First-principles data

When Co₃Zn₂Si (P3̄m1, #164) is calculated with PET-OMat-S (machine-learned potential), the volume of the unit cell (6 atoms) is 68.15 Å³.

We ran vdW-DF-cx on FrCsNaSb (P3̄m1, #164) and found that its conventional cell volume is 362.5 Å³ and its number of formula units Z is 2.

When Sr₂RuInO₆ (Fm3̄m, #225) is calculated with HSE (remark: not the ground state), the cell volume (Z = 4) is 522.1 Å³ and the volume per atom is 13.05 Å³.

We ran DFT-LDA on LiInGeF₆ (P312, #149) and found that its volume of the unit cell is 127.5 Å³ and its number of atoms in the cell is 9.

We ran r²SCAN+rVV10 on Tl₅Tm₂Bi₃Te₁₀ (P2/m, #10) and found that its volume of the unit cell (20 atoms) is 681.6 Å³ and its volume per atom is 34.08 Å³.

When TlAl₂CSb (P4mm, #99) is calculated with rev-vdW-DF2, the conventional cell volume is 112.8 Å³ and the number of atoms in the cell is 5.

When Ti₂MoNi (P4/mmm, #123) is calculated with GGA-PBEsol, the unit-cell volume is 56.97 Å³, the number of atoms in the cell is 4 and the volume per atom is 14.24 Å³.

When TiMo₃N₄ (P6₃/mmc, #194) is calculated with MACE-MPA-0 (machine-learned potential), the cell volume (16 atoms) is 159.7 Å³.

When CoAl(BO₃)₂ (R3̄, #148) is calculated with HSEsol, the cell volume V (hexagonal axes, Z = 3) is 229.8 Å³.

We ran r²SCAN+rVV10 on Sb2AuTe4 (P3m1) and found that its cell volume is 219.1 Å³ and its number of atoms in the cell is 7.

We ran rev-vdW-DF2 on InHBr (C2/m, #12) and found that its conventional cell volume is 353.9 Å³ and its number of atoms in the cell is 12.

When PbF₃ (I4/mmm, #139) is calculated with HSE, the unit cell volume (16 atoms) is 366.1 Å³.

When Cu₂CN₂ (I4/mmm, #139) is calculated with MACE-MPA-0 (machine-learned potential), the cell volume V (Z = 2) is 123.1 Å³ and the volume per atom is 12.31 Å³.

When CuAu-ordered In₀.₅Ga₀.₅Sb is calculated with GGA-PBE, the cell volume (4 atoms) is 134.8 Å³.

When ordered AgCdI₁.₅Cl₁.₅ (Cm, #8) is calculated with DFT-LDA, the unit cell volume is 559.2 Å³ and the number of atoms in the cell is 20.

When ordered Mg₀.₄Zn₀.₆O (I4̄m2, #119) is calculated with SevenNet-0 (machine-learned potential), the volume of the unit cell is 247.4 Å³ and the number of atoms in the cell is 20.

When InGa₅As₅Sb (P3m1, #156) is calculated with r²SCAN, the cell volume (Z = 1) is 296.7 Å³.

We ran PET-OMAD-S (machine-learned potential) on La₃Pd₂Au₃ (Cmcm, #63) and found that its volume of the conventional unit cell (32 atoms) is 748.3 Å³.

We ran GGA-PBEsol on In4AlPAs4 (Imm2) and found that its cell volume V (20 atoms) is 528.7 Å³.

When Ag₂PtHfO₅ (P2₁/m, #11) is calculated with r²SCAN, the cell volume V is 246.8 Å³ and the number of formula units Z is 2.

When LiYCo₆O₈ (R3, #146) is calculated with PBE+U, the unit-cell volume (hexagonal axes) is 532.3 Å³ and the number of formula units Z is 3.

When L12 ScGa3 (Pm-3m) is calculated with SCAN, the volume of the unit cell (4 atoms) is 67.41 Å³ and the volume per atom is 16.85 Å³.

When C₆H₅IN₂ (P1̄, #2) is calculated with PET-MAD-S 1.6+D3(BJ) (machine-learned potential), the unit cell volume (28 atoms) is 360.3 Å³.

We ran r²SCAN on InAsO₄ (indium orthoarsenate) (Cmmm, #65) and found that its unit-cell volume (Z = 2) is 132.4 Å³ and its volume per atom is 11.04 Å³.